DFT results

r²SCAN predicts that LaPt2 on Si(110) has an interfacial energy per unit area (γ_int) of -0.01 J/m2.
r²SCAN predicts that IrSi on Si(110), with segregated W has an interfacial energy per unit area (γ_int) of 1.15 J/m2.
r²SCAN gives the interface between CoSi and Si (001), with interfacial Ag an interfacial energy per unit area (γ_int) of 1.55 J/m2.
r²SCAN gives the interface between Ti5Ge3 and Si (110) an interfacial energy per unit area (γ_int) of 0.0452 J/m2.